Computed values

r2SCAN run on Ta5Fe (C2/m) finished: calculated band gap with spin-orbit coupling = 0.00 eV
r2SCAN run on Nb2Mo4Si5 (Ibam) finished: permittivity at 633 nm (ε1) = 4.5, permittivity at 633 nm (ε2) = 22
DD-RSH-CAM run on F1 N1 Sr2 (Fd-3m), Sr self-interstitial (remark: further charges may be stable) finished: transition level above valence band (+2/+1) = 2.30 eV, transition level below conduction band (+2/+1) = 1.00 eV
PET-OMat-S (machine-learned potential) run on Gd1 Li1 Mg2 (I4/mmm) (remark: doubtful) finished: shear modulus (Hill average) = 9.62 GPa, Young's modulus (Hill average) = 25.87 GPa, highest zone-centre vibration of the computed cell = 254.9 cm⁻¹, Poisson's ratio (Hill average) = 0.345, longitudinal speed of sound in a polycrystal = 3.393 km/s, transverse speed of sound in a polycrystal = 1.652 km/s